Calculated properties

Q: What does r²SCAN give for Dy2Zn17 (R-3m)?
A: The Dy 5d projected DOS at the Fermi level (states/eV per Dy atom) is 0.64 and the Zn 3d projected DOS at the Fermi level (states/eV per Zn atom) is 0.005.

Q: What does r²SCAN give for Mg2CoRuGe2 (Ibam)?
A: The Co 3d projected DOS at the Fermi level (states/eV per Co atom) is 0.55, the Ru 4d projected DOS at the Fermi level (states/eV per Ru atom) is 0.39, the Ge 4s projected DOS at the Fermi level (states/eV per Ge atom) is 0.013 and the Ge 4p projected DOS at the Fermi level (states/eV per Ge atom) is 0.28.

Task: estimate the r²SCAN result for Ce2Al3Ge4 (Cmce, No. 64).
Answer: Ce 5d projected DOS at the Fermi level (states/eV per Ce atom) 0.40, Ce 4f projected DOS at the Fermi level (states/eV per Ce atom) 0.58, Al 3p projected DOS at the Fermi level (states/eV per Al atom) 0.13, Ge 4s projected DOS at the Fermi level (states/eV per Ge atom) 0.034 and Ge 4p projected DOS at the Fermi level (states/eV per Ge atom) 0.14

Q: What does r²SCAN give for Zr6Ru5Zn (Immm, No. 71)?
A: The Zr 4d projected DOS at the Fermi level (states/eV per Zr atom) is 0.34, the Ru 4d projected DOS at the Fermi level (states/eV per Ru atom) is 0.24 and the Zn 3d projected DOS at the Fermi level (states/eV per Zn atom) is 0.012.

Task: estimate the r²SCAN result for La2IrAuC (P4/mmm, No. 123).
Answer: La 5d projected DOS at the Fermi level (states/eV per La atom) 0.51, La 4f projected DOS at the Fermi level (states/eV per La atom) 0.072, Ir 5d projected DOS at the Fermi level (states/eV per Ir atom) 0.27, Au 5d projected DOS at the Fermi level (states/eV per Au atom) 0.059 and C 2p projected DOS at the Fermi level (states/eV per C atom) 0.095

Q: What does r²SCAN give for Sc4SbP2 (Cmcm, No. 63)?
A: The Sc 3d projected DOS at the Fermi level (states/eV per Sc atom) is 0.90, the Sb 5s projected DOS at the Fermi level (states/eV per Sb atom) is 0.004, the Sb 5p projected DOS at the Fermi level (states/eV per Sb atom) is 0.090 and the P 3p projected DOS at the Fermi level (states/eV per P atom) is 0.061.

Q: What does r²SCAN give for FeCo4Al (C2/m, No. 12)?
A: The Fe 3d projected DOS at the Fermi level (states/eV per Fe atom) is 0.25, the Co 3d projected DOS at the Fermi level (states/eV per Co atom) is 0.87 and the Al 3p projected DOS at the Fermi level (states/eV per Al atom) is 0.22.

Q: What does r²SCAN give for SrY3Rh8 (R3m, No. 160)?
A: The Sr 4d projected DOS at the Fermi level (states/eV per Sr atom) is 0.21, the Y 4d projected DOS at the Fermi level (states/eV per Y atom) is 0.31 and the Rh 4d projected DOS at the Fermi level (states/eV per Rh atom) is 0.61.